Calculated properties

We ran PET-OMat-S (machine-learned potential) on cubic Dy4Ni4BiSb3 in No. 215 and found that its conventional cell volume is 259.4 Å³ and its number of atoms in the cell is 12.

When AgCu4CoSn2 in Pmm2 is calculated with r²SCAN (remark: doubtful: the cells may be in different spin or electronic states, so their differences needn't come from the stated change), the conventional cell volume (8 atoms) is 118.6 Å³.

We ran r²SCAN on Chevrel-phase TlMo6S8 and found that its conventional cell volume (hexagonal axes) is 880.6 Å³, its number of atoms in the cell is 45 and its volume per atom is 19.57 Å³.

When tetragonal Ba5SrZn4 in No. 123 is calculated with r²SCAN, the conventional cell volume is 389.8 Å³ and the number of formula units Z is 1.

When monoclinic Na2ZnGe2S6 in No. 9 is calculated with r²SCAN, the conventional cell volume (Z = 4) is 1026 Å³.

We ran GGA-PBEsol on orthorhombic Zn4SSe2Te in No. 38 and found that its conventional cell volume (16 atoms) is 367.0 Å³.

When tetragonal NbRuCu in No. 107 is calculated with PET-MAD-S 1.6 (machine-learned potential), the conventional cell volume is 86.99 Å³ and the number of atoms in the cell is 6.

We ran rev-vdW-DF2 on trigonal Mo4S2SeTe5 in No. 156 and found that its conventional cell volume (12 atoms) is 271.9 Å³ and its volume per atom is 22.66 Å³.

We ran GGA-PBEsol on tetragonal ZnGa2Se4 in No. 111 and found that its conventional cell volume is 164.5 Å³ and its number of atoms in the cell is 7.

When tetragonal Hg2SiSe4 in No. 121 is calculated with r2SCAN+rVV10, the conventional cell volume is 383.0 Å³ and the number of formula units Z is 2.

We ran r²SCAN on monoclinic Sn4Ge2Se3Te3 in No. 10 and found that its conventional cell volume is 334.0 Å³, its number of atoms in the cell is 12 and its volume per atom is 27.83 Å³.

When Ru in Fmm2 is calculated with EAM (force field), the conventional cell volume (12 atoms) is 160.9 Å³ and the volume per atom is 13.41 Å³.

We ran optB88-vdW on tetragonal Ir2AuZn3 in No. 123 and found that its conventional cell volume is 86.00 Å³ and its number of atoms in the cell is 6.

We ran GGA-PBEsol on LaY2NC2 in P-3m1 and found that its conventional cell volume (Z = 1) is 99.15 Å³ and its volume per atom is 16.52 Å³.

We ran GGA-PBEsol on rock-salt YTe in No. 225 and found that its conventional cell volume is 224.9 Å³, its number of atoms in the cell is 8 and its volume per atom is 28.11 Å³.

When monoclinic GeNb2Te4 in No. 14 is calculated with r2SCAN+rVV10, the conventional cell volume is 740.0 Å³ and the number of atoms in the cell is 28.

When ErBr3 in R-3 is calculated with optB86b-vdW, the conventional cell volume (hexagonal axes) is 798.2 Å³ and the number of atoms in the cell is 24.

We ran HSE on orthorhombic HfTiZr6 in No. 65 and found that its conventional cell volume is 358.3 Å³ and its number of formula units Z is 2.

We ran r²SCAN on orthorhombic CaAuSn2 in No. 63 and found that its conventional cell volume (16 atoms) is 396.5 Å³.

When hexagonal HfNbBe2B2 in No. 194 is calculated with r²SCAN, the conventional cell volume (12 atoms) is 127.4 Å³.

When cubic ZrPtGe in No. 216 is calculated with PW91, the conventional cell volume is 240.1 Å³ and the number of atoms in the cell is 12.

We ran r²SCAN on tetragonal Ga4AlN5 in No. 82 and found that its conventional cell volume (20 atoms) is 223.5 Å³.

When orthorhombic Mo6ZnGa5C3 in No. 36 is calculated with r²SCAN, the conventional cell volume (60 atoms) is 865.2 Å³.

When β-Ti3Au in Pm-3n is calculated with rev-vdW-DF2, the conventional cell volume is 130.2 Å³ and the number of formula units Z is 2.

We ran GGA-PBEsol on monoclinic Ni3Sn4 in No. 12 and found that its conventional cell volume (Z = 2) is 244.5 Å³.

When monoclinic ScSb5 in No. 11 is calculated with r²SCAN, the conventional cell volume is 351.6 Å³, the number of formula units Z is 2 and the volume per atom is 29.30 Å³.

We ran GGA-PBEsol on tetragonal CrRh6Pd in No. 123 and found that its conventional cell volume (Z = 1) is 107.0 Å³ and its volume per atom is 13.37 Å³.

When monoclinic Ta2NbMo6 in No. 12 is calculated with HSE, the conventional cell volume is 290.6 Å³ and the number of atoms in the cell is 18.

We ran HSE on MnPtCu2 in I4/mmm and found that its conventional cell volume (8 atoms) is 109.9 Å³ and its volume per atom is 13.73 Å³.

We ran r²SCAN on trigonal BaZn2P2 in No. 164 and found that its conventional cell volume is 110.5 Å³ and its number of atoms in the cell is 5.

We ran r²SCAN on orthorhombic Nb2SbO7F in No. 65 and found that its conventional cell volume (22 atoms) is 264.0 Å³.

We ran SevenNet-l3i5 (machine-learned potential) on hexagonal BaSnTeO6 in No. 188 and found that its conventional cell volume is 297.9 Å³, its number of formula units Z is 2 and its volume per atom is 16.55 Å³.